Simulation summary

* Sc5InGaN7 in R3m: PET-OMat-S+D3(BJ) (machine-learned potential) C44 94.96 GPa, isotropic Poisson ratio (VRH) 0.261, v$_{L}$ (polycrystal) 8.119 km/s, isotropic aggregate V$_{S}$ 4.620 km/s, elastic-constant Debye temperature T$_{D}$ 683.4 K
* Al4PAs2Sb in P-42m: GFN1-xTB (tight binding) C44 33.49 GPa, isotropic Poisson ratio (VRH) 0.355, Vickers hardness predicted by an empirical model 3.431 GPa, v$_{L}$ (polycrystal) 5.147 km/s, isotropic aggregate V$_{S}$ 2.442 km/s, elastic-constant Debye temperature T$_{D}$ 290.3 K
* HfFe2Ge in Fm-3m: r2SCAN C44 121.5 GPa, isotropic Poisson ratio (VRH) 0.257, v$_{L}$ (polycrystal) 5.746 km/s, isotropic aggregate V$_{S}$ 3.288 km/s, elastic-constant Debye temperature T$_{D}$ 461.9 K
* LaPdSi in P-6m2: MACE-MPA-0 (machine-learned potential) C44 30.71 GPa, isotropic Poisson ratio (VRH) 0.342, v$_{L}$ (polycrystal) 3.998 km/s, isotropic aggregate V$_{S}$ 1.957 km/s, elastic-constant Debye temperature T$_{D}$ 231.5 K
* Rb2CrBr4 in I4/mmm: PET-OMat-S (machine-learned potential) C44 4.52 GPa, isotropic Poisson ratio (VRH) 0.309, v$_{L}$ (polycrystal) 2.631 km/s, isotropic aggregate V$_{S}$ 1.382 km/s, elastic-constant Debye temperature T$_{D}$ 140.7 K
* tetragonal AgCu$_{2}$Al in I-4m2, #119: PET-OMat-S (machine-learned potential) C44 53.90 GPa, isotropic Poisson ratio (VRH) 0.384
* tetragonal ZrTiMo in I4mm, #107: MACE-MPA-0 (machine-learned potential) C44 20.38 GPa, isotropic Poisson ratio (VRH) 0.383, v$_{L}$ (polycrystal) 4.714 km/s, isotropic aggregate V$_{S}$ 2.051 km/s, elastic-constant Debye temperature T$_{D}$ 260.2 K
* CuHf2Bi3 in P-4m2: PET-OMat-S (machine-learned potential) C44 35.39 GPa, isotropic Poisson ratio (VRH) 0.302, v$_{L}$ (polycrystal) 3.259 km/s, isotropic aggregate V$_{S}$ 1.735 km/s, elastic-constant Debye temperature T$_{D}$ 200.5 K